Computed values

GGA-PBE gives InGaMgO4 (R3m) a unit-cell volume (hexagonal axes, 21 atoms) of 253.6 Å³. PET-MAD-S 1.6 (machine-learned potential) gives Ca3MgC4N8 (R-3m) a cell volume (hexagonal axes, 48 atoms) of 654.9 Å³. r²SCAN predicts that CsRbOsO$_2$F$_4$ (Cm, #8) has a volume of the unit cell (Z = 2) of 319.2 Å³. PBE+D3 predicts that antifluorite Na$_2$O has a unit cell volume (12 atoms) of 165.2 Å³. SevenNet-0 (machine-learned potential) predicts that WCo$_2$Ni (I$\bar{4}$m2, #119) has a unit-cell volume of 94.56 Å³ and a number of formula units Z of 2. r²SCAN predicts that LaHfNO$_2$ (I2$_1$2$_1$2$_1$, #24) has a volume of the unit cell (20 atoms) of 276.0 Å³. r²SCAN predicts that Cu(HSO$_4$)$_2$ (P2$_1$/c, #14) has a cell volume V of 299.0 Å³ and a number of formula units Z of 2. r²SCAN predicts that Ti$_3$Rh$_3$Pt$_3$Cu$_2$Pd (P$\bar{1}$, #2) has a cell volume V of 168.8 Å³ and a number of formula units Z of 1. MACE-MPA-0 (machine-learned potential) gives Sb$_2$AlP$_2$As (I$\bar{4}$m2, #119) a unit cell volume (12 atoms) of 325.0 Å³. GGA-PBEsol predicts that LuMgPO (R$\bar{3}$m, #166) has a unit cell volume (hexagonal axes) of 400.0 Å³, a number of atoms in the cell of 24 and a volume per atom of 16.67 Å³. HSE06 gives ordered PbS$_{0.5}$Se$_{0.5}$ (I4$_1$/amd, #141) a volume of the conventional unit cell (16 atoms) of 448.0 Å³ and a volume per atom of 28.00 Å³. HISS gives LaGd2Pb9 (P-3m1) a volume of the conventional unit cell (12 atoms) of 349.2 Å³ and a volume per atom of 29.10 Å³. HSE06 predicts that ScAlRh2 (Immm) has a unit-cell volume of 117.5 Å³, a number of atoms in the cell of 8 and a volume per atom of 14.68 Å³. GFN1-xTB (tight binding) gives WMoS4 (P2/m) a unit cell volume (6 atoms) of 102.9 Å³. PBEsol+D3(BJ) predicts that AgZn5 (P-62m) has a unit cell volume of 82.06 Å³ and a number of atoms in the cell of 6. HSE06 gives shandite Co$_3$Sn$_2$S$_2$ a volume of the conventional unit cell (hexagonal axes) of 343.6 Å³, a number of atoms in the cell of 21 and a volume per atom of 16.36 Å³.